Calculations on NaClF6 in R-3m with DFT (LDA) yield a unit cell volume (hexagonal axes, Z = 3) of 310.6 Å³.

Calculations on CuAgSr2 in R3m with MACE-MPA-0 (machine-learned potential) yield a cell volume V (hexagonal axes, 12 atoms) of 422.9 Å³.

With DFT-r2SCAN, we obtain for cubic PtRb2I6 a volume of the conventional unit cell of 1472 Å³ and a number of formula units Z of 4.

Calculations on MgHgTe2 in Aem2 with DFT-PBEsol yield a cell volume V of 1085 Å³, a number of formula units Z of 8 and a volume per atom of 33.90 Å³.

With PET-OMat-S (machine-learned potential), we obtain for rutile-type CoF2 a unit-cell volume (Z = 2) of 72.67 Å³.

Calculations on Pt2Zr3S7Se3 in P3m1 with rev-vdW-DF2 yield a cell volume (15 atoms) of 326.0 Å³.

Calculations on LaPdCu in P63/mmc with DFT-r2SCAN yield a unit cell volume of 129.4 Å³, a number of atoms in the cell of 6 and a volume per atom of 21.57 Å³.

With LC-ωPBE, we obtain for MgO in Fm-3m a volume of the conventional unit cell of 73.86 Å³ and a number of atoms in the cell of 8.

With DFT-PBEsol, we obtain for Cs2HgS2 in Pbam a volume of the unit cell (10 atoms) of 361.6 Å³ and a volume per atom of 36.16 Å³.

Calculations on Ga2Au2Sr in P4/nmm with PET-OMat-S (machine-learned potential) yield a volume of the unit cell (10 atoms) of 222.5 Å³ and a volume per atom of 22.25 Å³.

With DFT-r2SCAN, we obtain for Cu4W in R-3m a volume of the conventional unit cell (hexagonal axes) of 190.6 Å³ and a number of atoms in the cell of 15.

With DFT-r2SCAN, we obtain for Al8Pd7 in Pm-3m a conventional cell volume (Z = 1) of 221.5 Å³.